Simulation summary

According to r2SCAN, CaGa3Al (I4mm) (at 2 GPa) has a volume per atom of 20 A^3/atom.

According to PBEsol+DMFT, a two-dimensional crystal of monoclinic RhSbS3 (P21/m) (layer count 1) has a theoretical band-gap energy of 0.4 eV.